With r2SCAN+rVV10, we obtain for CrBrCl2 [C2/m] (remark: the magnetic order is undecided) a magnetic moment of 3.0 μB per formula unit.

Calculations on Ag₃Ni₂Co₃ [Cmmm] with vdW-DF-C09 (remark: another spin order may be lower) yield a magnetic moment of 6.15 μB per formula unit.